Simulation summary

Sr3Sc4O9 (space group R3)
functional: DFT-r2SCAN
position of the strongest Raman peak: 396 cm-1
percentage of the total Raman spectral area in the strongest line: 10
scattering efficiency of the strongest Raman line: 23 ×10⁻⁹ per cm per sr
Raman scattering efficiency integrated over the whole spectrum: 220 ×10⁻⁹ per cm per sr
⟨ε∞⟩: 4.01

TiOsIrAl (space group F-43m)
functional: DFT-PBEsol
lowest Γ-point phonon frequency excluding acoustic modes (imaginary reported as negative): 190.8 cm-1

Ba2BS6 (space group P21/c), (001)-oriented surface, Ba-terminated, with S and S beneath
functional: r²SCAN+rVV10
surface energy per unit area: 0.45 J/m^2

Ni3Si (space group Pm-3m)
functional: RPBE
magnetic moment: 0.00 Bohr magnetons per atom

BaSr2O3 (space group Immm)
functional: DFT (LDA)
G_Hill: 52.70 GPa
VRH Young's modulus: 133.7 GPa
ν (Hill average): 0.268
longitudinal sound speed in the polycrystalline material: 5.402 km/s
transverse acoustic velocity vT in polycrystalline form: 3.041 km/s

K2MgSnTe4 (space group I-42m), Sr(K), substituted fraction x = 1/8
functional: DFT-HSE06
calculated max. energy gap near EF: 1.444 eV
calculated HOMO-LUMO gap: 0.000 eV

CaCuZnGa2 (space group I-4m2)
functional: DFT-r2SCAN
elastic tensor component C11: 123 GPa
elastic tensor component C12: 27.6 GPa
elastic tensor component C13: 59.3 GPa
elastic tensor component C33: 112 GPa
elastic tensor component C44: 25.1 GPa
elastic tensor component C66: 25.0 GPa

Mo2WSi3C6 (space group P3m1)
functional: DFT-HSE06
remark: doubtful: it includes the strain energy of another functional's geometry
heat of formation: 0.20 eV/atom

K2BaHgSb2 (space group Pmc21)
functional: r²SCAN+rVV10
average net Bader charge per K atom: 0.73 e
average net Bader charge per Ba atom: 1.29 e
average net Bader charge per Hg atom: -0.31 e
average net Bader charge per Sb atom: -1.22 e

CaCuMgVSe4 (space group P21/m)
functional: DFT-r2SCAN
heat of formation: -1.20 eV/atom

In2Te2BrI (space group Cm)
functional: DD-r²SCANH
calculated Eg^dir: 2.587 eV

Fe9In3O16 (space group P1)
functional: r²SCAN+U
density: 5.65 g/cm3